DFT results

compound & space group & theory & result & measured \\
\hline
Bi2 Li1 Y1 & P4/nmm, No. 129 & DFT-r2SCAN & shear modulus 26 GPa; Young's modulus 66 GPa & - \\
Y4RuIr & C2/c & DFT-r2SCAN & shear modulus 23.8 GPa; Young's modulus 63.7 GPa; Poisson ratio 0.34; density 7.14 g/cm³; hydrostatic bulk modulus 66.0 GPa; universal anisotropy index 1.2 & - \\
Lu21In6HfN28 & R-3 & DFT-r2SCAN & shear modulus 130 GPa; Young's modulus 317 GPa & - \\
Co1 Nb1 Ru1 & P6$_{3}$/mmc, No. 194 & DFT-r2SCAN & shear modulus 109 GPa; Young's modulus 285 GPa; Poisson ratio 0.31; density 10.2 g/cm³; hydrostatic bulk modulus 249 GPa; universal anisotropy index 0.32 & - \\
Ba3 Lu2 O5 Te1 & P4/mmm, No. 123 & DFT-r2SCAN & shear modulus 42.0 GPa; Young's modulus 106 GPa; Poisson ratio 0.27; density 7.18 g/cm³; hydrostatic bulk modulus 70.2 GPa; universal anisotropy index 0.58 & - \\
B1 Sn1 Y3 & Pm$\bar{3}$m, No. 221 & DFT-r2SCAN & shear modulus 56.2 GPa; Young's modulus 133 GPa; Poisson ratio 0.18; density 5.20 g/cm³; hydrostatic bulk modulus 69.1 GPa; universal anisotropy index 0.11 & - \\
Mg2 Pd1 Rh1 & Fm$\bar{3}$m, No. 225 & DFT-r2SCAN & shear modulus 62 GPa; Young's modulus 159 GPa & - \\
C6 Co1 N6 Rb3 & P2$_{1}$/c, No. 14 & DFT-r2SCAN & shear modulus 6.0 GPa; Young's modulus 16.2 GPa; Poisson ratio 0.35; density 2.47 g/cm³; hydrostatic bulk modulus 18.0 GPa; universal anisotropy index 1.4 & - \\
B2 Co2 N3 Y3 & I4/mmm, No. 139 & DFT-r2SCAN & shear modulus 122 GPa; Young's modulus 303 GPa; Poisson ratio 0.25; density 6.26 g/cm³; hydrostatic bulk modulus 199 GPa; universal anisotropy index 0.08 & - \\
Pd1 Pt4 Ta1 & C2/m, No. 12 & DFT-r2SCAN & shear modulus 93.1 GPa; Young's modulus 249 GPa; Poisson ratio 0.34; density 19.1 g/cm³; hydrostatic bulk modulus 258 GPa; universal anisotropy index 0.60 & - \\
CaNi3In2 & P6/mmm & DFT-r2SCAN & shear modulus 54.3 GPa; Young's modulus 138 GPa; Poisson ratio 0.27; density 7.02 g/cm³; hydrostatic bulk modulus 95.4 GPa; universal anisotropy index 0.14 & - \\
Al3 Zr5 & I4/mcm, No. 140 & DFT-r2SCAN & shear modulus 57.6 GPa; Young's modulus 147 GPa; Poisson ratio 0.27; density 5.38 g/cm³; hydrostatic bulk modulus 107 GPa; universal anisotropy index 0.39 & Al3 Zr5 (phase not stated): density 5.392 g/cm³ (X-ray density) \\
Ga2 Mo1 Ni9 & P4/mmm, No. 123 & DFT-r2SCAN & shear modulus 98 GPa; Young's modulus 255 GPa & - \\
Br1 Cl1 Cs1 Li1 & P4/nmm, No. 129 & r²SCAN+rVV10 & shear modulus 8 GPa; Young's modulus 22 GPa & - \\
Ni3 Sc2 & Cmce, No. 64 & DFT-r2SCAN & shear modulus 36.6 GPa; Young's modulus 100 GPa; Poisson ratio 0.37; density 5.91 g/cm³; hydrostatic bulk modulus 129 GPa; universal anisotropy index 1.0 & - \\
(CH6N3)(BF4) & R3m & r²SCAN+rVV10 & shear modulus 7.9 GPa; Young's modulus 21.2 GPa; Poisson ratio 0.34; density 1.89 g/cm³; hydrostatic bulk modulus 16.5 GPa; universal anisotropy index 4.1 & - \\